DFT results

When LaPt4Zn (F-43m) is calculated with r²SCAN+D3(BJ), the volume of the unit cell (24 atoms) is 435.0 Å³ and the volume per atom is 18.13 Å³.
When Ba2Cd2As2S (No. 166) is calculated with r²SCAN+rVV10, the volume of the unit cell (hexagonal axes, Z = 3) is 604.0 Å³.
When BiAsSe3 (R-3) is calculated with vdW-DF-cx, the volume of the unit cell (hexagonal axes) is 830.4 Å³, the number of atoms in the cell is 30 and the volume per atom is 27.68 Å³.
When Sr2La4Ni3O11 (No. 71) is calculated with r²SCAN+U, the volume of the unit cell is 548.4 Å³, the number of atoms in the cell is 40 and the volume per atom is 13.71 Å³.
We ran PBE+D3(BJ) on VS2 (No. 164) and found that its volume of the unit cell is 48.03 Å³ and its number of formula units Z is 1.
We ran r²SCAN on CsGeSbI6 (No. 149) and found that its volume of the unit cell (9 atoms) is 456.2 Å³.
We ran r²SCAN+D3(BJ) on ZrNb2ReS8 (No. 156) and found that its volume of the unit cell is 236.7 Å³ and its number of atoms in the cell is 12.
When La2NiPtSn (No. 6) is calculated with MACE-MPA-0 (machine-learned potential), the volume of the unit cell is 121.2 Å³ and the number of formula units Z is 1.